{"formula": "Ti(0001)/TiSi-terminated Ti₅Si₃(10−11) interface", "xc": "r2SCAN+rVV10", "interfacial cleavage energy [J/m2]": 3.96, "adhesion work (no more than twice the surface energy of the metal) [J/m2]": 3.96, "θc [deg]": 50, "interlayer distance at the interface [Å]": 1.61}
{"formula": "Sc₂AlCrS₆", "sg": "R3", "xc": "r2SCAN", "B/G": 2.24, "longitudinal elastic wave velocity (vl) [km s⁻¹]": 6.85, "transverse wave speed cT [km s⁻¹]": 3.62, "Debye velocity [km s⁻¹]": 4.05, "θD [K]": 451, "minimum lattice contribution to the thermal conductivity [W/(m·K)]": 1.1}
{"formula": "SrLaAg₂P₂", "sg": "P-3m1", "xc": "PBEsol", "remark": "without LO-TO splitting", "highest optical phonon frequency at Γ [cm^-1]": 277}
{"formula": "PdPt₂Se₆", "sg": "P-31m", "xc": "r2SCAN+rVV10", "bulk modulus [GPa]": 57}